DFT results

With DFT-r2SCAN, we obtain for Fe$_{13}$Ge$_{2}$ [P$\bar{1}$, triclinic] a unit cell volume of 179.2 Å³ and a number of atoms in the cell of 15. Calculations on BaSi [Cmcm] with optB88-vdW yield a unit cell volume of 252.5 Å³ and a number of formula units Z of 4. With HSE12s, we obtain for BaPtGaSn$_{2}$ [Fmm2, orthorhombic] a unit cell volume of 502.1 Å³, a number of formula units Z of 4 and a volume per atom of 25.11 Å³. Calculations on La6SbP2S3 [C2/m] with r2SCAN+rVV10 yield a unit cell volume (24 atoms) of 663.1 Å³ and a volume per atom of 27.63 Å³. Calculations on GaV$_{3}$O$_{9}$ [C2/c, monoclinic] with DFT-r2SCAN yield a unit cell volume of 779.5 Å³ and a number of atoms in the cell of 52. With DFT-r2SCAN, we obtain for Na2Sm3Hg2Tl2 [I4/mmm] a unit cell volume of 510.8 Å³, a number of formula units Z of 2 and a volume per atom of 28.38 Å³. Calculations on Zr3SiB5 [P-3m1] with DFT-r2SCAN yield a unit cell volume (Z = 2) of 208.3 Å³ and a volume per atom of 11.57 Å³. Calculations on Hf$_{4}$N$_{3}$ [C2/m, monoclinic] with DFT-PBEsol yield a unit cell volume of 181.8 Å³ and a number of atoms in the cell of 14. Calculations on ZrTiN$_{2}$ [P2/m, monoclinic] with r2SCAN+D3(BJ)-ATM yield a unit cell volume of 43.39 Å³ and a number of formula units Z of 1. With DFT-r2SCAN, we obtain for Mn3Ni8Cu2Ga3 [Pmmm] a unit cell volume of 187.2 Å³ and a number of formula units Z of 1. With r2SCAN+rVV10, we obtain for CaHgSn$_{2}$N$_{2}$ [P$\bar{3}$m1, trigonal] a unit cell volume of 118.1 Å³ and a number of formula units Z of 1. Calculations on BaPdZn2Si [I4mm] with DFT-r2SCAN yield a unit cell volume (10 atoms) of 206.3 Å³.